DFT results

- CuAlSnSe4 (001) (I-4, #82), against: TiO2: r2SCAN+rVV10 E_vac − E_VBM (semilocal DFT) 5.16 eV, semilocal electron affinity χ = E_vac − EC 4.24 eV
- Sc4O4SeS (P-3m1), (01-12) surface: r2SCAN+rVV10 E_vac − E_VBM (semilocal DFT) 4.92 eV, semilocal electron affinity χ = E_vac − EC 3.50 eV
- YSeF (001) (Pmmn, #59): r2SCAN+rVV10 E_vac − E_VBM (semilocal DFT) 5.11 eV, semilocal electron affinity χ = E_vac − EC 2.74 eV
- Rb2Ca2Mg3(CO3)6 (0001) (R-3, #148): r2SCAN+rVV10 E_vac − E_VBM (semilocal DFT) 2.25 eV, semilocal electron affinity χ = E_vac − EC -2.70 eV
- Ruddlesden–Popper Cs3Cd2Cl7 (001): r2SCAN+rVV10 E_vac − E_VBM (semilocal DFT) 6.11 eV, semilocal electron affinity χ = E_vac − EC 2.94 eV
- AlWO4 (20-1) (C2/m, #12), against: water: r²SCAN E_vac − E_VBM (semilocal DFT) 6.95 eV, semilocal electron affinity χ = E_vac − EC 5.54 eV
- RbTlO2 (11-20) (P63/mmc, #194), atoms: as cut: r2SCAN+rVV10 E_vac − E_VBM (semilocal DFT) 5.08 eV, semilocal electron affinity χ = E_vac − EC 3.74 eV